First-principles data

r2SCAN+rVV10 gives RbNaBe2O3 (Pna21) a magnetization M of 0.0 Bohr magnetons per atom.
r2SCAN meta-GGA gives α-ZnP2 (P43212) an optical permittivity ε_opt of 9.04, a lowest zone-center optical phonon frequency of 60 1/cm and a highest optical phonon frequency for q → 0 including the nonanalytic term of 481 1/cm.
GGA-PBEsol gives rhombohedral BaAg₂Zn (R3̄m) an ω_ln of 7.8 meV, a London magnetic penetration depth of the defect-free crystal of 46 nm, a ξ_0 (clean limit) of 2181 nm and a twice the first moment of the Eliashberg function α²F(ω) of 39 meV².
GGA-PBEsol gives rhombohedral Y₂C (R3̄m) (+3% uniaxial strain along [0001], other dimensions held) a N(E) within ~0.2 eV of E_F of 0.916 states/eV per atom, an average band velocity magnitude at E_F of 2.408 10⁵ m/s, an isotropically averaged Drude plasma energy of 2.676 eV, a Drude plasma frequency for light polarized in the basal plane of 3.060 eV, an intraband plasma energy for polarisation parallel to the c axis of 1.663 eV and a ⟨ρλ⟩ (orientational average) of 17.89 10⁻¹⁶ Ω m².
In the lab, Pd2B (Pnnm) shows a density of 9.93 g/cm³ (orthorhombic, theoretical density). r2SCAN meta-GGA predicts that orthorhombic Pd₂B (Pnnm) has a crystal density of 9.76 g/cm^3, a ΔE vs. competing phases of -32 meV per atom, a cohesive energy (E_coh) of 5.07 eV atom⁻¹ and a D(E_F) of 0.26 per eV per atom.
HSE06 hybrid DFT gives rhombohedral Al₉O₃N₇ (R3m) a theoretical energy band gap of 4.9 eV.
PET-OMat, anharmonic (SCPH), static frequency at 300 K, on a structure that the potential relaxed and DFT didn't predicts that La2MgZrO6 (P21/c) (temperature: 300) has a static frequency of the lowest Γ-point optical phonon at 300 K from SCPH with a machine-learned potential of 82 1/cm.
r2SCAN meta-GGA predicts that rhombohedral AlBN₂ (R3m) has a V/N of 8 Å³/atom.
r2SCAN meta-GGA gives hexagonal Ti₃Ni₃ZnSi₂ (P6̄2m) a shear modulus of elasticity of 70.8 GPa and a Young's modulus of 187 GPa.
Measurements on NaN3 (R-3m) find a formation enthalpy of 21.71 kJ/mol (298 K). r2SCAN meta-GGA gives rhombohedral NaN₃ (started as R-3m) (remark: doubtful) a ΔH_f of -0.2 eV atom⁻¹.
GGA-PBEsol predicts that trigonal GaAlAs₂ (P3m1) (at 4 GPa) (remark: without LO-TO splitting) has an ω_max(Γ) of 377 1/cm.
HSEsol gives a 2D form of SnS₂ (two layers, turned 180°, S over S) a theoretical smallest direct gap of 2.493 eV.